Calculated properties

At the r2SCAN shifted to the HSE06 gap + SOC level, rhombohedral Pb2SeBr2 (R-3m) shows an ordinary refractive index at 589 nm of 3.48 and an index of refraction for c-polarized light (589 nm) of 3.28. At the r2SCAN+rVV10 shifted to the HSE06 gap level, triclinic C44H26 (P-1) shows a refractive index for 589 nm light polarised at an angle of 28° to the a-axis of 1.69, a n(589 nm) at 28° from the b axis of 2.32 and a refractive index (589 nm, 50° from c) of 3.08. According to r2SCAN shifted to the HSE06 gap, triclinic CsScH2As2O8 (P-1) has a refractive index for 589 nm light polarised at an angle of 26° to the a-axis of 1.67, a refractive index (589 nm, 49° from c) of 1.70 and a n(589 nm) at 40° from the b axis of 1.72. At the r2SCAN shifted to the HSE06 gap level, strontianite (SrCO3) shows an a-axis refractive index at 589 nm of 1.54, a nb(589 nm) of 1.70 and an index of refraction for c-polarized light (589 nm) of 1.70. In the lab, SrCO3 (Pnma) shows a refractive index of 1.62 (aragonite type, average over the principal directions) and a refractive index of 1.61 (at 589 nm). According to r2SCAN shifted to the HSE06 gap, trigonal Tl2GeF6 (P-3m1) has an ordinary refractive index at 589 nm of 1.75 and an index of refraction for c-polarized light (589 nm) of 1.73. According to r2SCAN shifted to the HSE06 gap, rhombohedral ZnRhF6 (R-3) has an ordinary refractive index at 589 nm of 1.92 and an index of refraction for c-polarized light (589 nm) of 2.15. At the r2SCAN+rVV10 shifted to the HSE06 gap level, triclinic C11H13ClN2O5S (P-1) shows a refractive index (589 nm, 51° from c) of 1.60, a refractive index for 589 nm light polarised at an angle of 43° to the a-axis of 1.81 and a n(589 nm) at 45° from the b axis of 1.89. At the r2SCAN shifted to the HSE06 gap level, GaSnO(BO3) (Pnma) shows an a-axis refractive index at 589 nm of 2.00, a nb(589 nm) of 2.17 and an index of refraction for c-polarized light (589 nm) of 2.03. According to r2SCAN shifted to the HSE06 gap, orthorhombic CsCuGaF6 (Imma) has an a-axis refractive index at 589 nm of 1.50, a nb(589 nm) of 1.45 and an index of refraction for c-polarized light (589 nm) of 1.46. According to r2SCAN shifted to the HSE06 gap, Cu(O2)(SeO3) (P21/c) has a refractive index (589 nm, 23° from c) of 1.91, a nb(589 nm) of 2.00 and a refractive index for 589 nm light polarised at an angle of 41° to the a-axis of 2.11. At the r2SCAN+rVV10 shifted to the HSE06 gap level, monoclinic C2H4N5NaO6 (C2/c) shows a refractive index (589 nm, nearly ⊥ ab plane) of 1.42, a nb(589 nm) of 1.88 and a refractive index for 589 nm light polarised at an angle of 5° to the a-axis of 1.91. At the r2SCAN+rVV10 shifted to the HSE06 gap level, FeS6F2 (P-1) shows a refractive index for 589 nm light polarised at an angle of 3° to the a-axis of 2.04, a n(589 nm) at 37° from the b axis of 2.42 and a refractive index (589 nm, 48° from c) of 2.82. At the r2SCAN shifted to the HSE06 gap level, monoclinic Na4PuO4 (C2/m) shows a refractive index for 589 nm light polarised at an angle of 29° to the a-axis of 1.74, a nb(589 nm) of 1.83 and a refractive index (589 nm, 61° from c) of 1.95. According to r2SCAN+U shifted to the HSE06 gap, monoclinic Mn15CrO32 (C2/m) has an index of refraction for c-polarized light (589 nm) of 2.54, a nb(589 nm) of 2.54 and a refractive index at 589 nm normal to the bc plane of 2.56. According to r2SCAN shifted to the HSE06 gap, monoclinic Ca2PtIrO6 (C2/m) has a refractive index for 589 nm light polarised at an angle of 4° to the a-axis of 2.38, a nb(589 nm) of 2.88 and a refractive index (589 nm, nearly ⊥ ab plane) of 3.51. According to r2SCAN+rVV10 shifted to the HSE06 gap, monoclinic YAuTe2 (Cm) has a nb(589 nm) of 3.50, a refractive index for 589 nm light polarised at an angle of 8° to the a-axis of 3.80 and a refractive index (589 nm, nearly ⊥ ab plane) of 3.99. At the r2SCAN+rVV10 shifted to the HSE06 gap level, monoclinic K5PaSe5 (C2/m) shows a refractive index for 589 nm light polarised at an angle of 4° to the a-axis of 2.20, a refractive index (589 nm, nearly ⊥ ab plane) of 2.23 and a nb(589 nm) of 2.34. According to r2SCAN+rVV10 shifted to the HSE06 gap, orthorhombic Cs2LiCaCl5 (Cmc2_1) has an a-axis refractive index at 589 nm of 1.64, a nb(589 nm) of 1.64 and an index of refraction for c-polarized light (589 nm) of 1.63. According to r2SCAN shifted to the HSE06 gap, orthorhombic Li2NH (Pnma) has an a-axis refractive index at 589 nm of 1.90, a nb(589 nm) of 1.83 and an index of refraction for c-polarized light (589 nm) of 1.87. According to r2SCAN shifted to the HSE06 gap, RaCa2(CO3)2F2 (Cmcm) has an a-axis refractive index at 589 nm of 1.67, a nb(589 nm) of 1.54 and an index of refraction for c-polarized light (589 nm) of 1.66. At the r2SCAN+rVV10 shifted to the HSE06 gap level, K2GeBr2Cl2 (I4/mmm) shows an ordinary refractive index at 589 nm of 2.57 and an index of refraction for c-polarized light (589 nm) of 2.04. At the r2SCAN+rVV10 shifted to the HSE06 gap level, rhombohedral Tl4CePu3S8 (R-3m) shows an ordinary refractive index at 589 nm of 2.68 and an index of refraction for c-polarized light (589 nm) of 2.48. According to r2SCAN+rVV10 shifted to the HSE06 gap, monoclinic C3H8ClNO2 (P2_1/c) has a nb(589 nm) of 1.57, a refractive index for 589 nm light polarised at an angle of 31° to the a-axis of 1.63 and a refractive index (589 nm, 42° from c) of 1.64. At the r2SCAN+U shifted to the HSE06 gap level, monoclinic Mn5Si2O10 (P2_1/c) shows a refractive index for 589 nm light polarised at an angle of 53° to the a-axis of 1.97, a nb(589 nm) of 2.01 and a refractive index (589 nm, 36° from c) of 2.05.